Computed values

Task: estimate the DFT (r2SCAN) result for orthorhombic Cu2AlTeSe2 [Cmc21].
Answer: ΔE_hull 83 meV per atom, crystal binding energy relative to isolated atoms 3.57 eV atom⁻¹, electronic density of states at the Fermi level N(EF) 0.52 per eV per atom, unrenormalised electronic heat capacity coefficient 7.44 mJ/(mol K²), ρ 5.30 g/cm^3 and SOC-corrected formation energy -0.446 eV atom⁻¹